{"compound": "Au₂GeSe₃", "space_group": "P31m", "method": "r²SCAN", "remark": "doubtful: it includes the strain energy of another functional's geometry", "heat of formation [eV atom⁻¹]": 0.03}